Formula; Space group; Functional; Remark; Net moment per formula unit [μB]
Ca₂ZnCoSi₄O₁₂; C2, monoclinic; HSEsol; another spin order may be lower; 3.0